First-principles data

At the r2SCAN level, ScFeRhIr [F-43m] shows a hull distance of 76 meV atom⁻¹, a cohesive energy E_c of 5.92 eV atom⁻¹, an electronic density of states at the Fermi level N(E_F) of 0.36 per eV per atom, a band value of the electronic specific heat coefficient of 3.36 mJ/(mol K²), a crystallographic density D_x of 10.98 g/cm³ and a formation energy with SOC of -0.592 eV atom⁻¹. At the r2SCAN level, Ir₃Rh₃Hf₂ [Pmmm] shows a hull distance of 1 meV atom⁻¹, a cohesive energy E_c of 7.12 eV atom⁻¹, an electronic density of states at the Fermi level N(E_F) of 0.72 per eV per atom, a band value of the electronic specific heat coefficient of 13.52 mJ/(mol K²), a crystallographic density D_x of 17.01 g/cm³ and a formation energy with SOC of -0.817 eV atom⁻¹. At the r2SCAN+rVV10 level, VTeS [R3̄m] shows a hull distance of 151 meV atom⁻¹, a cohesive energy E_c of 4.26 eV atom⁻¹, an electronic density of states at the Fermi level N(E_F) of 0.33 per eV per atom, a band value of the electronic specific heat coefficient of 2.31 mJ/(mol K²), a crystallographic density D_x of 5.22 g/cm³ and a formation energy with SOC of -0.756 eV atom⁻¹. According to r2SCAN, AlFe₈Ti₃ [P3m1] has a hull distance of 22 meV atom⁻¹, a cohesive energy E_c of 4.78 eV atom⁻¹, an electronic density of states at the Fermi level N(E_F) of 0.54 per eV per atom, a band value of the electronic specific heat coefficient of 15.4 mJ/(mol K²) and a crystallographic density D_x of 6.53 g/cm³.